Calculations on Ga incorporated on the Si sublattice in P4 Si1 Sn1 Zn2 (I4̄) with r²SCAN, against HSE06's band edges yield a defect's acceptor level, above the valence-band top of 0.14 eV and a defect's deepest level, from the nearer band edge of 0.14 eV.

Calculations on interstitial H in ZnBe4PoTe4 (R3m) with a hydrogen-like model (on r²SCAN+rVV10's band mass) (remark: a hydrogen-like estimate) yield a defect's acceptor level, above the valence-band top of 0.08 eV and a defect's deepest level, from the nearer band edge of 0.08 eV.

With r²SCAN+rVV10, against HSE06's band edges, we obtain for N incorporated on the Se sublattice in Cd1 Mg1 Se2 (P4̄m2) a defect's acceptor level, above the valence-band top of 0.58 eV, a defect's deepest level, from the nearer band edge of 0.58 eV, a peak of the defect's emission of 1.59 eV and a defect's classical barrier to capture of 1.98 eV.

Calculations on Zn incorporated on the Bi sublattice in Bi2 Ge3 O9 (P6₃/m) with r²SCAN, against HSE06's band edges yield a defect's acceptor level, above the valence-band top of 0.93 eV and a defect's deepest level, from the nearer band edge of 0.93 eV.

With r²SCAN, against HSE06's band edges, we obtain for Li incorporated on the Zn sublattice in Al5 Cu1 Ga4 N32 V8 Zn14 (P1) a defect's acceptor level, above the valence-band top of 0.42 eV, a defect's deepest level, from the nearer band edge of 0.42 eV, a peak energy of the acceptor's emission of 1.94 eV and a defect's classical barrier to capture of 3.78 eV.

Calculations on B on Ge's site in β-GeS2 (P21/c) with r²SCAN+rVV10, against HSE06's band edges yield a defect's acceptor level, above the valence-band top of 1.29 eV, a defect's deepest level, from the nearer band edge of 1.29 eV, a peak of the defect's emission of 1.41 eV and a defect's classical barrier to capture of 0.65 eV.

Calculations on Zn incorporated on the In sublattice in Al3 As4 In1 (P4̄3m) with a hydrogen-like model (on r²SCAN's band mass) (remark: a hydrogen-like estimate) yield a defect's acceptor level, above the valence-band top of 0.09 eV and a defect's deepest level, from the nearer band edge of 0.09 eV.

Calculations on Sc on Zr's site in MgZrO3 (R3c) with r²SCAN, against HSE06's band edges yield a defect's acceptor level, above the valence-band top of 1.35 eV and a defect's deepest level, from the nearer band edge of 1.35 eV.

With r²SCAN+rVV10, against HSE06's band edges, we obtain for Al incorporated on the Ge sublattice in Ag2 Ge1 Mg1 Se4 (I4̄) a defect's acceptor level, above the valence-band top of 0.10 eV and a defect's deepest level, from the nearer band edge of 0.10 eV.

Calculations on K incorporated on the Ga sublattice in cubic gallium(III) arsenide with r²SCAN, against HSE06's band edges yield a defect's acceptor level, above the valence-band top of 0.54 eV and a defect's deepest level, from the nearer band edge of 0.58 eV.